defect chalcopyrite mercury gallium selenide by LDA -> cell volume 342.5 Å³, number of atoms in the cell 14